Calculated properties

Compound; Space group; Functional; Average of the 6 shortest interatomic distances from the Au site [Å]
LaAu2BiS4; P2/m; r²SCAN; 2.896